With r2SCAN meta-GGA, we obtain for Sc3Mg2Co in Cmmm a mean atoms-in-molecules (AIM) basin volume for Sc of 15.5 Å3, a mean atoms-in-molecules (AIM) basin volume for Mg of 22.6 Å3 and a mean atoms-in-molecules (AIM) basin volume for Co of 33.0 Å3.
With r2SCAN meta-GGA, we obtain for Y3IrB7 in Cmcm a mean atoms-in-molecules (AIM) basin volume for Y of 13.7 Å3, a mean atoms-in-molecules (AIM) basin volume for Ir of 16.3 Å3 and a mean atoms-in-molecules (AIM) basin volume for B of 10.2 Å3.
Calculations on orthorhombic intermetallic LaYRhPd in Amm2, orthorhombic with r2SCAN meta-GGA yield a mean atoms-in-molecules (AIM) basin volume for La of 22.1 Å3, a mean atoms-in-molecules (AIM) basin volume for Y of 16.3 Å3, a mean atoms-in-molecules (AIM) basin volume for Rh of 27.4 Å3 and a mean atoms-in-molecules (AIM) basin volume for Pd of 26.3 Å3.
With r2SCAN meta-GGA, we obtain for ZrTiRh in Imma a mean atoms-in-molecules (AIM) basin volume for Zr of 16.0 Å3, a mean atoms-in-molecules (AIM) basin volume for Ti of 12.9 Å3 and a mean atoms-in-molecules (AIM) basin volume for Rh of 23.5 Å3.
With r²SCAN+U, we obtain for cubic strontium nickel rhodium oxide SrNi3Rh4O12 in Im-3, cubic a mean atoms-in-molecules (AIM) basin volume for Sr of 14.1 Å3, a mean atoms-in-molecules (AIM) basin volume for Ni of 9.2 Å3, a mean atoms-in-molecules (AIM) basin volume for Rh of 10.8 Å3 and a mean atoms-in-molecules (AIM) basin volume for O of 10.3 Å3.
Calculations on rhombohedral intermetallic YPd4Al3 in R-3m, rhombohedral with r2SCAN meta-GGA yield a mean atoms-in-molecules (AIM) basin volume for Y of 15.6 Å3, a mean atoms-in-molecules (AIM) basin volume for Pd of 23.9 Å3 and a mean atoms-in-molecules (AIM) basin volume for Al of 7.4 Å3.
Calculations on orthorhombic PbH4Se in Cmcm, orthorhombic with r²SCAN+rVV10 yield a mean atoms-in-molecules (AIM) basin volume for Pb of 30.1 Å3, a mean atoms-in-molecules (AIM) basin volume for H of 9.0 Å3 and a mean atoms-in-molecules (AIM) basin volume for Se of 34.9 Å3.
With r2SCAN meta-GGA, we obtain for monoclinic intermetallic Nb2Co3Ir3 in Pm, monoclinic a mean atoms-in-molecules (AIM) basin volume for Nb of 11.8 Å3, a mean atoms-in-molecules (AIM) basin volume for Co of 11.3 Å3 and a mean atoms-in-molecules (AIM) basin volume for Ir of 17.4 Å3.
Calculations on monoclinic rubidium lanthanum scandium telluride Rb3LaSc2Te6 in C2/m, monoclinic with r²SCAN+rVV10 yield a mean atoms-in-molecules (AIM) basin volume for Rb of 29.7 Å3, a mean atoms-in-molecules (AIM) basin volume for La of 23.4 Å3, a mean atoms-in-molecules (AIM) basin volume for Sc of 12.3 Å3 and a mean atoms-in-molecules (AIM) basin volume for Te of 49.0 Å3.
Calculations on orthorhombic intermetallic Ta6RhPt5 in Immm, orthorhombic with r2SCAN meta-GGA yield a mean atoms-in-molecules (AIM) basin volume for Ta of 13.5 Å3, a mean atoms-in-molecules (AIM) basin volume for Rh of 16.7 Å3 and a mean atoms-in-molecules (AIM) basin volume for Pt of 19.0 Å3.
Calculations on monoclinic intermetallic Rh3Zn7 in C2/m, monoclinic with r2SCAN meta-GGA yield a mean atoms-in-molecules (AIM) basin volume for Rh of 17.2 Å3 and a mean atoms-in-molecules (AIM) basin volume for Zn of 11.9 Å3.
With r2SCAN meta-GGA, we obtain for orthorhombic intermetallic Ba2Sn in Pnma, orthorhombic a mean atoms-in-molecules (AIM) basin volume for Ba of 34.7 Å3 and a mean atoms-in-molecules (AIM) basin volume for Sn of 63.9 Å3.
Calculations on rhombohedral Sr2NF in R3m, rhombohedral with r2SCAN meta-GGA yield a mean atoms-in-molecules (AIM) basin volume for Sr of 19.0 Å3, a mean atoms-in-molecules (AIM) basin volume for N of 19.9 Å3 and a mean atoms-in-molecules (AIM) basin volume for F of 18.3 Å3.
Calculations on orthorhombic intermetallic LaMgIrZn2 in Imm2, orthorhombic with r2SCAN meta-GGA yield a mean atoms-in-molecules (AIM) basin volume for La of 21.9 Å3, a mean atoms-in-molecules (AIM) basin volume for Mg of 6.7 Å3, a mean atoms-in-molecules (AIM) basin volume for Ir of 28.4 Å3 and a mean atoms-in-molecules (AIM) basin volume for Zn of 21.9 Å3.
With r2SCAN meta-GGA, we obtain for orthorhombic yttrium rhodium germanide YRhGe3 in Pmn21, orthorhombic a mean atoms-in-molecules (AIM) basin volume for Y of 15.7 Å3, a mean atoms-in-molecules (AIM) basin volume for Rh of 20.4 Å3 and a mean atoms-in-molecules (AIM) basin volume for Ge of 20.1 Å3.
With r2SCAN meta-GGA, we obtain for Ag6SeF12 in R-3 a mean atoms-in-molecules (AIM) basin volume for Ag of 18.4 Å3, a mean atoms-in-molecules (AIM) basin volume for Se of 9.5 Å3 and a mean atoms-in-molecules (AIM) basin volume for F of 13.7 Å3.
Calculations on monoclinic rubidium potassium gold antimonide RbK3Au2Sb2 in Pm, monoclinic with r²SCAN+rVV10 yield a mean atoms-in-molecules (AIM) basin volume for Rb of 29.8 Å3, a mean atoms-in-molecules (AIM) basin volume for K of 23.9 Å3, a mean atoms-in-molecules (AIM) basin volume for Au of 36.4 Å3 and a mean atoms-in-molecules (AIM) basin volume for Sb of 48.0 Å3.
Calculations on orthorhombic SrAlB3O7 in Cmme, orthorhombic with r2SCAN meta-GGA yield a mean atoms-in-molecules (AIM) basin volume for Sr of 15.5 Å3, a mean atoms-in-molecules (AIM) basin volume for Al of 3.3 Å3, a mean atoms-in-molecules (AIM) basin volume for B of 1.2 Å3 and a mean atoms-in-molecules (AIM) basin volume for O of 11.9 Å3.
With r2SCAN meta-GGA, we obtain for Ba3Ni2Zn4 in C2/m a mean atoms-in-molecules (AIM) basin volume for Ba of 29.4 Å3, a mean atoms-in-molecules (AIM) basin volume for Ni of 22.1 Å3 and a mean atoms-in-molecules (AIM) basin volume for Zn of 23.6 Å3.
With r2SCAN meta-GGA, we obtain for orthorhombic rubidium oxide Rb2O2 in Cmce, orthorhombic a mean atoms-in-molecules (AIM) basin volume for Rb of 26.2 Å3 and a mean atoms-in-molecules (AIM) basin volume for O of 16.5 Å3.
With r2SCAN meta-GGA, we obtain for La4Ru2Sn in Cc a mean atoms-in-molecules (AIM) basin volume for La of 25.5 Å3, a mean atoms-in-molecules (AIM) basin volume for Ru of 30.2 Å3 and a mean atoms-in-molecules (AIM) basin volume for Sn of 36.1 Å3.
Calculations on BaY4Te6 in Cmcm with r²SCAN+rVV10 yield a mean atoms-in-molecules (AIM) basin volume for Ba of 27.9 Å3, a mean atoms-in-molecules (AIM) basin volume for Y of 17.0 Å3 and a mean atoms-in-molecules (AIM) basin volume for Te of 43.9 Å3.
Calculations on orthorhombic intermetallic Hf3Pd in Cmcm, orthorhombic with r2SCAN meta-GGA yield a mean atoms-in-molecules (AIM) basin volume for Hf of 19.3 Å3 and a mean atoms-in-molecules (AIM) basin volume for Pd of 23.8 Å3.
Calculations on rhombohedral thallium magnesium chloride Tl4MgCl6 in R-3c, rhombohedral with r²SCAN+rVV10 yield a mean atoms-in-molecules (AIM) basin volume for Tl of 31.5 Å3, a mean atoms-in-molecules (AIM) basin volume for Mg of 5.5 Å3 and a mean atoms-in-molecules (AIM) basin volume for Cl of 30.1 Å3.